DFT results

potassium lithium phosphide (K₂LiP) (Cmcm)
functional: GGA-PBEsol
cell volume V: 445.8 Å³
number of formula units Z: 4

PtI2 (P-1)
functional: r2SCAN+rVV10
cell volume V (Z = 4): 394.2 Å³